Calculated properties

crystal	symmetry	theory	result
Cr23C6	Fm-3m	vdW-DF3-opt2	M_tot 0.00 μB per formula unit
VTeI	P21/m	HSEsol	net moment per formula unit 2.00 μB
L21 Ru2FeSi	-	DFT-PBE	magnetic moment per formula unit 3.9 μB
MgMn2Ni3As3	Imm2	DFT-r2SCAN	net moment 7.55 μB/formula unit